compound; space group; method; result
V2WCr2; Cmcm; r2SCAN meta-GGA; "mean Bader charge (V) 0.54 e; mean Bader charge (W) -0.75 e; mean Bader charge (Cr) -0.16 e"
Ti2Au6Al; P42/mnm, No. 136; r2SCAN meta-GGA; "mean Bader charge (Ti) 1.58 e; mean Bader charge (Au) -0.87 e; mean Bader charge (Al) 2.04 e"